Na2PtAs2 in Cmcm, no. 63 by r2SCAN+rVV10 → unit-cell volume 438.6 Å³, number of formula units Z 4, volume per atom 21.93 Å³